First-principles data

DFT-PBEsol predicts that AlMgN₃Si (#4) has a cell volume of 127.1 Å³ and a number of formula units Z of 2.
MACE-MPA-0 (machine-learned potential) predicts that La₂CuSi (lanthanum copper silicide) (#123) has a volume of the unit cell (Z = 1) of 99.77 Å³.
r2SCAN+U+rVV10 gives PrCu3ScTc3O12 (R-3) a volume of the conventional unit cell (hexagonal axes) of 648.6 Å³, a number of atoms in the cell of 60 and a volume per atom of 10.81 Å³.
DFT (LDA) predicts that BaClLaO₂ (#99) has a volume of the conventional unit cell of 120.3 Å³ and a number of atoms in the cell of 5.
DFT-HSE06 gives BaNi2Pb2O7 (I4/mmm) (remark: not the ground state) a cell volume V of 317.8 Å³ and a number of formula units Z of 2.
PET-OMAD-S (machine-learned potential) gives C₂SSe₃Y₈ (#12) a unit cell volume of 665.3 Å³ and a number of formula units Z of 2.
DFT-PBEsol predicts that AgIn (Amm2) has a unit cell volume of 256.8 Å³, a number of atoms in the cell of 12 and a volume per atom of 21.40 Å³.
r2SCAN+U gives NaNi₂O₆Te (#20) a conventional cell volume of 521.6 Å³ and a number of atoms in the cell of 40.
DFT-PBEsol predicts that Au5In2Sb2 (P-3m1) has a unit cell volume of 197.5 Å³ and a number of atoms in the cell of 9.
DFT-PBE gives Cs₂LiInBr₆ (cesium lithium indium bromide) (#225) a unit cell volume of 1365 Å³ and a number of formula units Z of 4.
PET-OMat-S (machine-learned potential) predicts that In4Sn3 (R-3m) (remark: doubtful: it relaxed to a cell whose proportions differ from the given one's by over 8%) has a unit cell volume (hexagonal axes) of 613.8 Å³ and a number of atoms in the cell of 21.
DFT-PBEsol gives BaCaW₂S₈ (barium calcium tungsten sulfide) (#82) a unit cell volume (24 atoms) of 609.6 Å³.
DFT-r2SCAN predicts that Sc₃O₅ (scandium oxide) (#12) has a cell volume of 354.2 Å³ and a number of atoms in the cell of 32.
r2SCAN+D3(BJ) gives HfZrSn2S8 (P2/m) a cell volume of 274.6 Å³ and a number of formula units Z of 1.
DFT-r2SCAN predicts that Sb2S3 (P21/m) has a unit cell volume of 262.2 Å³, a number of atoms in the cell of 10 and a volume per atom of 26.22 Å³.
DFT-r2SCAN predicts that the Ca-Pd-Zn compound Ca₂Pd₂Zn₃ (#12) has a volume of the conventional unit cell (Z = 2) of 274.3 Å³.
DFT-r2SCAN gives Li₃Cu₂P₂ (lithium copper phosphide) (#166) a unit cell volume (hexagonal axes, Z = 3) of 301.3 Å³ and a volume per atom of 14.35 Å³.
DFT-r2SCAN predicts that the La-Ir-Pd compound La₄IrPd (#15) has a cell volume V (24 atoms) of 769.2 Å³.
MACE-MPA-0 (machine-learned potential) gives Au₃P₂ (gold phosphide) (#115) a conventional cell volume (Z = 1) of 92.72 Å³ and a volume per atom of 18.54 Å³.
HSE06+D3 gives C₂H₆IAs (#61) a unit cell volume of 1172 Å³, a number of formula units Z of 8 and a volume per atom of 14.65 Å³.
DFT-r2SCAN gives BaAu6Ge (R-3m) a volume of the unit cell (hexagonal axes, 24 atoms) of 546.2 Å³.
DFT-r2SCAN predicts that Sr₂Pt₄P₃ (strontium platinum phosphide) (#119) has a unit cell volume of 339.3 Å³ and a number of atoms in the cell of 18.
DFT-PBEsol gives Cs2SiSe3 (C2/m) a cell volume of 868.3 Å³ and a number of formula units Z of 4.
DFT-PBEsol gives BaPdPt₂O₆ (barium palladium platinum oxide) (#65) a unit cell volume of 256.6 Å³ and a number of atoms in the cell of 20.
DFT-PBEsol predicts that Ge₅Hf₆Si (#5) has a cell volume V (24 atoms) of 420.7 Å³.
PET-OMat-S (machine-learned potential) gives AlAs₂In₅Sb₄ (#156) a unit cell volume (12 atoms) of 396.8 Å³.
PET-OMat-S (machine-learned potential) gives ZnY₂Se₄ (zinc yttrium selenide) (#227) a cell volume V (56 atoms) of 1534 Å³.
revPBE+D3(BJ) gives wurtzite InP (P63mc) a unit cell volume of 100.8 Å³ and a number of atoms in the cell of 4.
DFT-r2SCAN gives Ag₂GeMgS₄ (#7) a cell volume V of 358.7 Å³ and a number of atoms in the cell of 16.
vdW-DF-cx predicts that KSi (P3m1) has a cell volume V (Z = 2) of 133.1 Å³.
DFT-HSE06 predicts that MgCu2GeSeTe3 (Cm) has a cell volume (Z = 2) of 434.1 Å³.
DFT-HSE06 gives PrCuO₂ (praseodymium copper oxide) (#166) a cell volume V (hexagonal axes, 12 atoms) of 212.4 Å³.